Simulation summary

| Compound | Symmetry | System | Functional | Remark | Result |
|---|---|---|---|---|---|
| Y-Mg-In compound Y6MgIn | Pm-3, cubic | - | r²SCAN | - | atomic volume 30 Å^3/atom |
| cesium uranium oxide Cs2UO4 | I4/mmm, tetragonal | - | PBEsol | - | atomic volume 20 Å^3/atom |
| La-Ir-Ga compound La2Ir3Ga5 | Ibam, orthorhombic | - | r²SCAN | - | real part of the dielectric function at 633 nm 3.6; imaginary part of the dielectric constant at a wavelength of 633 nm 16 |
| YCuSnTe2Se | Cmcm, orthorhombic | - | r2SCAN+rVV10 shifted to the HSE06 gap | - | RI (long-wavelength limit) 3.70; electronic dielectric constant 13.7; refractive index at 589 nm 5.21; Δn (long-wavelength limit) 0.064; birefringence (λ = 589 nm) 0.459; lowest photon energy with direct absorption coefficient α_dir ≥ 1 μm⁻¹ 1.92 eV |
| vanadium cobalt boride VCo2B4 | Immm, orthorhombic | - | r²SCAN | metallic, and in good metals electrons carry most of the heat | Pugh ratio (K/G) 1.46; longitudinal speed of sound 9.52 km s⁻¹; transverse acoustic velocity 5.69 km s⁻¹; Debye sound velocity v_D 6.30 km s⁻¹; Debye temperature 951 K; lower limit of lattice thermal conductivity 3.0 W m⁻¹ K⁻¹ |
| BaEuPBr | R3m, rhombohedral | - | HSE06 | - | calculated bandgap energy 1.1 eV |
| Im-3m Nb(110) on P-3m1 SrZn2As2(10-11), fit 3 | - | - | r2SCAN+rVV10 with HSE06 band edges | this method failed a lab check: a barrier's change between two metals on one substrate | n-SBH 0.436 eV; p-SBH 0.652 eV |
| lanthanum aluminum titanium selenide La3AlTiSe7 | P63, hexagonal | - | r2SCAN+rVV10 shifted to the HSE06 gap | - | calculated optical absorption onset relative to E_g 0.03 eV; lowest photon energy with direct absorption coefficient α_dir ≥ 10 μm⁻¹ 1.34 eV; coefficient of direct absorption for 589 nm light 0.33 per μm; theoretical maximum power conversion efficiency of a 0.5 μm thick solar cell from direct absorption 26.4 % |
| Ba3Si2B6O16 | P-1, triclinic | Si on the B site, 2i site at (0.32, 0.76, 0.3) | r2SCAN with HSE06 band edges | - | no. of unpaired electrons for defect charge +1 0.00; no. of unpaired electrons for defect charge -1 0.00; no. of unpaired electrons for defect charge -2 1; no. of unpaired electrons for defect charge -3 0.00 |
| In4NP2As | Cm, monoclinic | - | r²SCAN | - | enthalpy of formation -0.2 eV per atom |
| pyrochlore Lu2Ru2O7 | - | - | HSE06 | - | largest local magnetic moment (spin contribution) 1.681 μB |
| HfTiMn4 | R3m | (10-11) surface | r²SCAN | - | surface energy 2.1 J m-2 |
| rubidium potassium sulfide RbKS | Pnma, orthorhombic | - | r2SCAN+rVV10 | - | average vibrational frequency of the rubidium atoms 67 1/cm; average vibrational frequency of the potassium atoms 126 1/cm; average vibrational frequency of the sulfur atoms 155 1/cm |
| Ta-Cr compound TaCr | P63/mmc, hexagonal | - | r²SCAN | - | 5d-projected electron count per Ta site in the occupied bands 4.0; centre of gravity of the occupied Ta 5d states with respect to the Fermi energy -2.35 eV; 3d-projected electron count per Cr site in the occupied bands 5.2; centre of gravity of the occupied Cr 3d states with respect to the Fermi energy -2.01 eV |
| Sr2MnSi2O7 melilite | - | - | r2SCAN+U | - | thermal expansion coefficient along the a axis at 300 K 8.0 ×10⁻⁶ K⁻¹; α_b (300 K) 8.0 ×10⁻⁶ K⁻¹; axial thermal expansivity α_c at 300 K 13.0 ×10⁻⁶ K⁻¹ |
| Ti5Si3C | P63/mcm, hexagonal | - | r²SCAN | - | Drude plasma energy 3.2 eV; square root of the mean-square Fermi velocity 0.31 ×10⁶ m/s; spin-summed Fermi-level DOS 0.55 per eV per atom; electron-phonon coupling parameter λ_ep 0.61; λ_tr 0.58; phonon energy at which the cumulative transport electron-phonon coupling reaches half its total 20 meV |
| magnesium mercury selenide Mg3HgSe4 | P-43m, cubic | +2.4% (111) biaxial strain, out-of-plane dimension fixed | PBEsol+D3(BJ) | - | calculated bandgap energy 1.3 eV |
| Ba-Au-Zn compound Ba3Au2Zn | Pnma, orthorhombic | - | r²SCAN | - | zz component of the Zn electric-field-gradient tensor in its principal axis system 4.15 ×10²¹ V/m²; η of the EFG at Zn 0.30; magnitude of the Zn quadrupole coupling constant 12.2 MHz; max. NQR freq. (Zn) 3.61 MHz |
| MnFe | Cm | - | r²SCAN | - | magnetization M 0.0 Bohr magnetons per atom |
| Mn(PF6)2 | P-1, triclinic | - | r2SCAN+U+rVV10 shifted to the HSE06 gap | - | lowest photon energy with direct absorption coefficient α_dir ≥ 1 μm⁻¹ 7.42 eV; calculated optical absorption onset relative to E_g 0.06 eV; lowest photon energy with direct absorption coefficient α_dir ≥ 10 μm⁻¹ 9.77 eV; coefficient of direct absorption for 589 nm light 0.00 per μm; theoretical maximum power conversion efficiency of a 0.5 μm thick solar cell from direct absorption 0.0 % |
| CsSbF6 | R-3 | - | HSE06 with spin-orbit coupling where it matters, at 300 K | - | m*_DOS,e (HSE06) 0.88 m_e |
| AgTa(AsO4)2 | P-3m1, trigonal | - | r²SCAN | - | calculated bandgap energy 3.4 eV |
| Y-Ni compound YNi5 | P6/mmm, hexagonal | - | r²SCAN | - | μ_0M 0.28 T; spin polarisation at the Fermi level -52 % |
| yttrium ruthenium beryllium boride YRuBeB | Pna21, orthorhombic | - | r²SCAN | - | enthalpy of formation -0.5 eV per atom |
| radium palladium oxide RaPdO2 | Cmcm, orthorhombic | - | HSE06 | - | calculated minimum vertical gap between the valence and conduction bands 2.50 eV; calculated band gap with SOC 2.36 eV; calculated lowest direct bandgap including spin-orbit interaction 2.50 eV |
| uranium aluminum silicide U4Al7Si5 | I4/mmm, tetragonal | - | r²SCAN | - | calculated band gap with SOC 0.00 eV |
| Pd-Cu compound Pd4Cu | I4/mmm, tetragonal | - | r2SCAN+SOC | - | spin magnetisation 0.15 T |
| CaGeTe2 | R-3m | - | TASK | - | hole conductivity effective mass (directional harmonic mean) 0.584 m_e |
| KHgBe2F8 | C2/m | - | r2SCAN shifted to the HSE06 gap | - | calculated optical absorption onset relative to E_g 0.04 eV; lowest photon energy with direct absorption coefficient α_dir ≥ 10 μm⁻¹ 1.42 eV; theoretical maximum power conversion efficiency of a 0.5 μm thick solar cell from direct absorption 28.8 % |
| Ti-Cu-Al compound TiCuAl4 | I4/mmm, tetragonal | - | PET-MAD-S 1.6 (machine-learned potential) | - | Hill shear modulus 36.70 GPa; Young's modulus E in the Hill approximation 94.68 GPa; c11 88.60 GPa; c12 67.80 GPa; c13 55.53 GPa; c33 151.7 GPa |
| NbV6W5 | Immm | - | r²SCAN | - | plasma frequency 6.74 eV; r.m.s. Fermi speed 5.01 ×10⁵ m/s; ρλ 6.08 ×10⁻¹⁶ Ω m²; ħω_p,min 6.36 eV; ħω_p (max) 7.43 eV; ρλ product along the best axis 5.11 ×10⁻¹⁶ Ω m² |
| mercury zinc cadmium sulfide Hg2ZnCdS4 | Cm, monoclinic | 1/1 superlattice | Stillinger-Weber (force field) | - | atomic volume 24 Å^3/atom |